formula	space group	system	method	remark	result
monoclinic SbTeS	C2/m, No. 12	using the BiTeS cell parameters	DFT-PBEsol	-	mean nearest-neighbor separation 2.602 Å; average distance from the Sb site to its 6 nearest neighbors 2.917 Å
tetragonal Na2YIr4Si4	I4/mmm, No. 139	-	DFT-r2SCAN	-	formation enthalpy -0.80 eV atom⁻¹
monoclinic antimony tritelluride	C2/m, No. 12	-	HSE06 + SOC	-	σ/τ (undoped, best-conducting axis, 300 K) 0.0019 ×10¹⁸ per Ω m s; σ/τ (undoped, best-conducting axis, 600 K) 0.22 ×10¹⁸ per Ω m s; σ/τ (undoped, best-conducting axis, 900 K) 1.4 ×10¹⁸ per Ω m s; second-highest principal conductivity over scattering time at 300 K without doping 0.0013 ×10¹⁸ per Ω m s; second-highest principal conductivity over scattering time at 600 K without doping 0.16 ×10¹⁸ per Ω m s; second-highest principal conductivity over scattering time at 900 K without doping 0.98 ×10¹⁸ per Ω m s
C2/c Nb2O5(100) on R-3c IrF3(01-12)	-	-	r²SCAN+rVV10 with HSE06 band edges	-	ΔEv (Nb2O5 relative to IrF3) -2.16 eV; ΔEc (Nb2O5 relative to IrF3) -1.28 eV
tetragonal YbNi2Ge2	I4/mmm, No. 139	-	DFT-r2SCAN	-	Vzz(Ni) 0.00 ×10²¹ V/m²; Vzz(Ge) 7.59 ×10²¹ V/m²; EFG asymmetry parameter η at the Ge site 0.00; magnitude of the Ge quadrupole coupling constant 36.0 MHz; highest zero-field quadrupole resonance frequency of the Ge nuclei 5.99 MHz
trigonal BaCoOsO6	P312, No. 149	-	DFT-HSE06	-	computed direct gap Eg^dir 1.93 eV
monoclinic CsLiFe2Br8	C2/m, No. 12	-	r²SCAN+U+rVV10	-	max. atomic-sphere spin moment ms 3.89 μB
tetragonal Tl2HgSiSe4	I-42m, No. 121	-	r²SCAN+rVV10 and r²SCAN	-	single-crystal elastic constant C11 48.5 GPa; single-crystal elastic constant C12 23.1 GPa; single-crystal elastic constant C13 19.8 GPa; single-crystal elastic constant C33 80.5 GPa; single-crystal elastic constant C44 10.3 GPa; single-crystal elastic constant C66 10.6 GPa
rhombohedral Li8CeSe6	R-3, No. 148	-	r²SCAN shifted to the HSE06 gap	-	ordinary index no at 589 nm (E ⊥ c) 2.56; nc(589 nm) 2.62
melilite-type Ba2ZnGe2OS6	-	p-type conduction	r²SCAN + SOC	-	Seebeck coefficient at 900 K and a carrier concentration of 1e+18 cm⁻³ 804 μV K⁻¹; Seebeck coefficient at 900 K and a carrier concentration of 1e+19 cm⁻³ 605 μV K⁻¹; Seebeck coefficient at 900 K and a carrier concentration of 1e+20 cm⁻³ 407 μV K⁻¹; Seebeck coefficient at 900 K and a carrier concentration of 1e+21 cm⁻³ 208 μV K⁻¹
rhombohedral Y3Ir7B2	R-3m, No. 166	-	DFT-r2SCAN	-	N(EF) including spin-orbit coupling 0.81 per eV per atom; cohesion energy calculated with SO coupling 6.58 eV atom⁻¹
glassy Si0.9Zr0.1OxNy (N/(N+O) = 0.42)	-	-	r²SCAN+rVV10	a learned potential made the glass	mass density (ρ) 3.03 g/cm3
tetragonal Ti3Pt4Sb4	I-42m, No. 121	-	DFT-HSE06	-	computed energy band gap 1.43 eV
Y3CoAl3	C2/m	-	DFT-r2SCAN	-	DOS(EF) 0.65 per eV per atom
GaN(10-10) [P63mc] on Sr3P2O8(0001) [R-3m]	-	-	r²SCAN+rVV10 with HSE06 band edges	-	ΔEv (GaN relative to Sr3P2O8) 2.73 eV; ΔEc (GaN relative to Sr3P2O8) -1.61 eV
K3(SeO4)F	I4/mcm	-	DFT-r2SCAN	-	Vzz(Se) -0.87 ×10²¹ V/m²; EFG asymmetry parameter η at the Se site 0.00; Vzz(O) 16.7 ×10²¹ V/m²; EFG asymmetry parameter η at the O site 0.07; magnitude of the O quadrupole coupling constant 10.3 MHz; highest zero-field quadrupole resonance frequency of the O nuclei 3.09 MHz